DFT results

Ge4 Sn3 in C2/m, (001) slab, H-terminated 12.8 Å slab by r²SCAN => distance between the film's outermost nuclei other than H 11.30 Å, shortest distance between two atoms other than H 2.464 Å